DFT results

compound  space group  case  theory  remark  E_surf [J m⁻²]
Y2TiO2N2  R3m  (0001) surface  r²SCAN  may be polar  1.41